compound & symmetry & functional & remark & result \\
\hline
Zr2Na4Se3S3 & Cm & vdW-DF2 & - & volume of the conventional unit cell 602.9 Å³; number of atoms in the cell 24 \\
Ga9NAs8 & P31m & PBEsol & - & volume of the conventional unit cell (Z = 1) 380.1 Å³ \\
SnGe6C & P3m1 & r²SCAN & - & volume of the conventional unit cell 172.0 Å³; number of atoms in the cell 8; volume per atom 21.50 Å³ \\
ytterbium nickel germanide (YbNi2Ge2) & I4/mmm & PBEsol & - & volume of the conventional unit cell 155.9 Å³; number of formula units Z 2 \\
intermetallic YScZnAg & F-43m & optB88-vdW & - & volume of the conventional unit cell (16 atoms) 343.8 Å³; volume per atom 21.49 Å³ \\
scandium manganese boride (ScMnB4) & Cmmm & r²SCAN & - & volume of the conventional unit cell 210.7 Å³; number of formula units Z 4 \\
CsCl-type CsBr & Pm-3m & PBE & - & volume of the conventional unit cell 84.44 Å³; number of atoms in the cell 2 \\
MoGeSi & Pnma & PBEsol & - & volume of the conventional unit cell 177.0 Å³; number of formula units Z 4; volume per atom 14.75 Å³ \\
C1b NiMnSb & - & rev-vdW-DF2 & - & volume of the conventional unit cell 202.8 Å³; number of formula units Z 4; volume per atom 16.90 Å³ \\
intermetallic La2FeIn & P4/mmm & r²SCAN & doubtful: it relaxed to a cell whose proportions differ from the given one's by over 8% & volume of the conventional unit cell (4 atoms) 111.0 Å³ \\
ordered InSe0.25S0.75 & Pm & r²SCAN & doubtful: it relaxed to a cell whose proportions differ from the given one's by over 8% & volume of the conventional unit cell 204.8 Å³; number of atoms in the cell 8 \\
rubidium ruthenium oxide (Rb4RuO4) & C2/m & r²SCAN & - & volume of the conventional unit cell (Z = 2) 382.1 Å³ \\